DFT results

compound; symmetry; case; method; surface energy per unit area [J m⁻²]
LiSc4Ge4 (lithium scandium germanide); Pnma; (101)-oriented surface; r2SCAN meta-GGA; 1.24
Pd4SnSb (palladium tin antimonide); Pnma; (011)-oriented surface; r2SCAN meta-GGA; 0.94